Computed values

Within PET-OMAD-S (machine-learned potential), rhombohedral GaAl4PAs4 (space group No. 160) is found to have a volume of the conventional unit cell (hexagonal axes) of 670.4 Å³ and a number of atoms in the cell of 30.
tetragonal tantalum arsenide (space group No. 109) was studied in DFT (r2SCAN), where its volume of the unit cell (Z = 4) equals 138.7 Å³ and its volume per atom equals 17.34 Å³.
orthorhombic In7AlP8 (space group No. 38) was studied in PET-MAD-S 1.6 (machine-learned potential), where its unit cell volume (32 atoms) equals 800.2 Å³.
Mg3YPd4 (space group P4/mmm) was studied in DFT (r2SCAN), where its unit cell volume (Z = 1) equals 138.4 Å³.
Y2IrPd3 (space group R-3m) was studied in HISS, where its volume of the conventional unit cell (hexagonal axes) equals 329.7 Å³, its number of formula units Z equals 3 and its volume per atom equals 18.32 Å³.
orthorhombic tin monosulfide (space group No. 62) was studied in CHGNet 0.3.0 (machine-learned potential) (remark: doubtful: it relaxed to a cell whose proportions differ from the given one's by over 8%), where its unit-cell volume equals 206.0 Å³ and its number of formula units Z equals 4.
Within SevenNet-0 (machine-learned potential), hexagonal barium germanate (space group No. 194) is found to have a volume of the unit cell of 148.4 Å³, a number of atoms in the cell of 10 and a volume per atom of 14.84 Å³.
Within PET-OMat-S (machine-learned potential), NaLi6Sc (space group R-3m) is found to have a conventional cell volume (hexagonal axes, Z = 3) of 531.5 Å³.